Calculations on Cu6AsPO8 [P23] with SevenNet-l3i5 (machine-learned potential) yield a volume of the conventional unit cell of 184.0 Å³, a number of formula units Z of 1 and a volume per atom of 11.50 Å³.

With GGA-PBEsol, we obtain for PdAu2In3 [Cmmm] a volume of the conventional unit cell (24 atoms) of 505.0 Å³.

With optPBE-vdW, we obtain for VAu3 [I4/mmm] (remark: not the ground state) a volume of the conventional unit cell of 139.5 Å³ and a number of atoms in the cell of 8.

With r²SCAN, we obtain for LiAgAl2Te2Se2 [C2] a volume of the conventional unit cell of 427.8 Å³ and a number of atoms in the cell of 16.

With GGA-PBEsol, we obtain for TiHf2NbSi4 [Pmmm] a volume of the conventional unit cell of 127.1 Å³ and a number of formula units Z of 1.

Calculations on hcp Y with MEAM (force field) yield a volume of the conventional unit cell (2 atoms) of 66.35 Å³ and a volume per atom of 33.17 Å³.

Calculations on Au3InSb2 [I4/mmm] with rev-vdW-DF2 yield a volume of the conventional unit cell of 279.4 Å³ and a number of formula units Z of 2.

Calculations on InAg3Li4S4 [P-43m] with GGA-PBEsol yield a volume of the conventional unit cell of 227.8 Å³, a number of atoms in the cell of 12 and a volume per atom of 18.98 Å³.

Calculations on HfSnN2 [P4/nmm] with HSE yield a volume of the conventional unit cell (Z = 2) of 122.7 Å³ and a volume per atom of 15.34 Å³.

With OFR2, we obtain for MgAg2SiOSe3 [Cm] a volume of the conventional unit cell (16 atoms) of 335.4 Å³ and a volume per atom of 20.96 Å³.

Calculations on L11 PtCu [R-3m] with MEAM (force field) yield a volume of the conventional unit cell (hexagonal axes) of 82.91 Å³, a number of atoms in the cell of 6 and a volume per atom of 13.82 Å³.

With r²SCAN, we obtain for Sr3LaPd4As4 [C2/m] a volume of the conventional unit cell (24 atoms) of 560.0 Å³ and a volume per atom of 23.33 Å³.

Calculations on Zr3Sn3N8 [Imm2] with PET-MAD-S 1.6 (machine-learned potential) yield a volume of the conventional unit cell (Z = 2) of 375.0 Å³.

With r2SCANh, we obtain for ordered In0.5Al0.5N [Pmc21] a volume of the conventional unit cell (8 atoms) of 101.3 Å³ and a volume per atom of 12.66 Å³.

Calculations on AuBi2Sb [R-3m] with GGA-PBEsol yield a volume of the conventional unit cell (hexagonal axes) of 332.7 Å³ and a number of formula units Z of 3.

Calculations on SrIr2Ge2 [I4/mmm] with r²SCAN yield a volume of the conventional unit cell (10 atoms) of 190.4 Å³ and a volume per atom of 19.04 Å³.

Calculations on Y3ZnCu2 [P4/mmm] with r²SCAN yield a volume of the conventional unit cell of 128.3 Å³, a number of atoms in the cell of 6 and a volume per atom of 21.38 Å³.

With r2SCAN+U, we obtain for In2Cr3O8 [C2/m] a volume of the conventional unit cell (26 atoms) of 290.2 Å³.

Calculations on LaCuTe2 [R-3m] with r²SCAN yield a volume of the conventional unit cell (hexagonal axes, 12 atoms) of 491.9 Å³.

With DFT-LDA, we obtain for MnSbS3 [C2/m] a volume of the conventional unit cell of 392.5 Å³ and a number of formula units Z of 4.

With PET-OMat-S (machine-learned potential), we obtain for Be2Zn3Se3TeS [Cm] a volume of the conventional unit cell of 426.6 Å³ and a number of atoms in the cell of 20.

Calculations on Cd4ZnSe5 [I-4m2] with PET-OMat-S+D3(BJ) (machine-learned potential) yield a volume of the conventional unit cell of 548.2 Å³, a number of formula units Z of 2 and a volume per atom of 27.41 Å³.

With r²SCAN, we obtain for SrHOCl [P63mc] a volume of the conventional unit cell (Z = 2) of 148.5 Å³.

With r²SCAN, we obtain for wadsleyite (Mg2SiO4) a volume of the conventional unit cell (Z = 8) of 537.6 Å³ and a volume per atom of 9.600 Å³.